1. zirconium vanadium oxide (ZrV<sub>2</sub>O<sub>4</sub>) [No. 74]: MACE-MPA-0 (machine-learned potential) volume 11.1 Å^3/atom
2. C<sub>12</sub>H<sub>18</sub>MoS<sub>6</sub> [No. 2]: r2SCAN+rVV10 volume 11.4 Å^3/atom